DFT results

Task: estimate the r2SCAN result for La2RuZnC in P4/mmm.
Answer: mean Bader charge on lanthanum atoms 1.45 e, mean Bader charge on ruthenium atoms -0.58 e, mean Bader charge on zinc atoms -0.90 e and mean Bader charge on carbon atoms -1.43 e

Q: What does r2SCAN give for Ti5NbSn3 in P63/mcm?
A: The mean Bader charge on titanium atoms is 0.84 e, the mean Bader charge on niobium atoms is 0.19 e and the mean Bader charge on tin atoms is -1.47 e.

Task: estimate the r2SCAN+rVV10 result for Cs4AgI2Cl in P2/m.
Answer: mean Bader charge on cesium atoms 0.80 e, mean Bader charge on silver atoms -0.71 e, mean Bader charge on iodine atoms -0.81 e and mean Bader charge on chlorine atoms -0.87 e

Q: What does r2SCAN give for Ba3Y2ReO9 in P-3m1?
A: The mean Bader charge on barium atoms is 1.59 e, the mean Bader charge on yttrium atoms is 2.18 e, the mean Bader charge on rhenium atoms is 2.86 e and the mean Bader charge on oxygen atoms is -1.33 e.

Task: estimate the r2SCAN result for Hf2NbN3 in C2/m.
Answer: mean Bader charge on hafnium atoms 2.13 e, mean Bader charge on niobium atoms 1.59 e and mean Bader charge on nitrogen atoms -1.95 e

Task: estimate the r2SCAN result for La6NiRuIn2 in R-3.
Answer: mean Bader charge on lanthanum atoms 1.13 e, mean Bader charge on nickel atoms -1.38 e, mean Bader charge on ruthenium atoms -1.60 e and mean Bader charge on indium atoms -1.88 e

Task: estimate the r2SCAN result for Sc3Fe2Si4 in C2/m.
Answer: mean Bader charge on scandium atoms 1.55 e, mean Bader charge on iron atoms -0.56 e and mean Bader charge on silicon atoms -0.88 e

Q: What does r2SCAN give for Ca3UN4 in P2/c?
A: The mean Bader charge on calcium atoms is 1.46 e, the mean Bader charge on uranium atoms is 2.45 e and the mean Bader charge on nitrogen atoms is -1.70 e.

Q: What does r2SCAN give for Ni2ZnGe2 in P-3m1?
A: The mean Bader charge on nickel atoms is -0.27 e, the mean Bader charge on zinc atoms is 0.38 e and the mean Bader charge on germanium atoms is 0.08 e.

Task: estimate the r2SCAN result for BaLa4In5 in P4/mmm.
Answer: mean Bader charge on barium atoms 1.10 e, mean Bader charge on lanthanum atoms 1.20 e and mean Bader charge on indium atoms -1.18 e

Q: What does r2SCAN give for HfNb in P4/nmm?
A: The mean Bader charge on hafnium atoms is 0.37 e and the mean Bader charge on niobium atoms is -0.37 e.

Task: estimate the r2SCAN result for Fe3Pt12Zn in P4/mmm.
Answer: mean Bader charge on iron atoms 1.05 e, mean Bader charge on platinum atoms -0.33 e and mean Bader charge on zinc atoms 0.79 e

Q: What does r2SCAN give for RaGeN2 in Cmce?
A: The mean Bader charge on radium atoms is 1.52 e, the mean Bader charge on germanium atoms is 1.94 e and the mean Bader charge on nitrogen atoms is -1.73 e.

Task: estimate the r2SCAN+rVV10 result for La2SnBi5 in Cmmm.
Answer: mean Bader charge on lanthanum atoms 1.44 e, mean Bader charge on tin atoms -0.37 e and mean Bader charge on bismuth atoms -0.50 e

Q: What does r2SCAN+rVV10 give for LiBa2GeH in P21/m?
A: The mean Bader charge on lithium atoms is 0.85 e, the mean Bader charge on barium atoms is 1.13 e, the mean Bader charge on germanium atoms is -2.30 e and the mean Bader charge on hydrogen atoms is -0.81 e.

Task: estimate the r2SCAN result for MgRh14Ir in P4/mmm.
Answer: mean Bader charge on magnesium atoms 1.61 e, mean Bader charge on rhodium atoms -0.10 e and mean Bader charge on iridium atoms -0.19 e